Calculated properties

1. monoclinic H1 La1 Se2 [P2_1/m]: SevenNet-0 (machine-learned potential) conventional cell volume (Z = 2) 199.9 Å³, volume per atom 24.99 Å³
2. cubic Al1 Ba2 O6 Ta1 [Fm-3m]: PBEsol conventional cell volume (40 atoms) 500.3 Å³
3. orthorhombic As1 S4 Th5 [Immm]: r2SCAN conventional cell volume 483.8 Å³, number of formula units Z 2, volume per atom 24.19 Å³
4. triclinic Cr1 O12 Sr3 Tc3 Y1 [P1]: r2SCAN+U conventional cell volume 240.8 Å³, number of formula units Z 1
5. Pb2SeTe [P-4m2]: MACE-MPA-0 (machine-learned potential) conventional cell volume 177.6 Å³, number of formula units Z 1
6. NaLuBi2O6 [R3]: WC conventional cell volume (hexagonal axes, 30 atoms) 450.1 Å³, volume per atom 15.00 Å³
7. tetragonal Co1 Cu1 Mg6 O8 [P4/mmm]: r2SCAN+U conventional cell volume 149.4 Å³, number of atoms in the cell 16
8. trigonal Hf3 Se4 Te2 [P-3m1]: rev-vdW-DF2 conventional cell volume (Z = 1) 238.7 Å³
9. monoclinic Ag2 Cu3 Ir1 Ni1 [Cm]: MACE-MPA-0 (machine-learned potential) conventional cell volume (14 atoms) 195.1 Å³
10. trigonal Cd1 H6 Sr2 [P-3m1]: M06-SX conventional cell volume 116.3 Å³, number of atoms in the cell 9
11. ZrIrAs [P4/nmm]: r2SCAN conventional cell volume (6 atoms) 120.5 Å³, volume per atom 20.08 Å³
12. CrNiIr6 [P4/mmm]: r2SCAN conventional cell volume 109.1 Å³, number of formula units Z 1
13. Ni2PdIn2 [P3m1]: PBEsol conventional cell volume (Z = 1) 80.62 Å³
14. orthorhombic Al1 Au2 [Cmmm]: r2SCAN conventional cell volume 198.5 Å³, number of formula units Z 4, volume per atom 16.54 Å³
15. monoclinic Ba2 Ga5 Li1 Mg2 N8 [Pm]: r2SCAN conventional cell volume (18 atoms) 235.8 Å³
16. WHfC2 [R-3m]: PBEsol conventional cell volume (hexagonal axes) 133.4 Å³, number of atoms in the cell 12
17. rhombohedral Rh2 Sr1 Zn1 [R-3m]: r2SCAN+D3(BJ)-ATM conventional cell volume (hexagonal axes) 262.8 Å³, number of atoms in the cell 12
18. monoclinic Ge1 Pb4 Sn5 [Cm]: r2SCAN conventional cell volume 732.0 Å³, number of atoms in the cell 20
19. cubic Mo3 Nb1 [Fm-3m]: HSE06 conventional cell volume (16 atoms) 253.8 Å³, volume per atom 15.86 Å³
20. tetragonal Cs2 H5 K1 O1 Zr1 [I4mm]: r2SCAN+rVV10 conventional cell volume 402.8 Å³, number of formula units Z 2
21. BeMn2Si2O7 [P21]: r2SCAN+U+rVV10 conventional cell volume (Z = 4) 506.4 Å³
22. triclinic Ag2 Ge1 Hg1 Se2 Te2 [P1]: PBEsol conventional cell volume 226.6 Å³, number of formula units Z 1
23. tetragonal Cs1 Li1 O4 Os1 [I-4]: r2SCAN conventional cell volume 296.9 Å³, number of atoms in the cell 14
24. monoclinic O7 Sc2 Ti2 [C2/m]: PBEsol conventional cell volume 284.9 Å³, number of atoms in the cell 22, volume per atom 12.95 Å³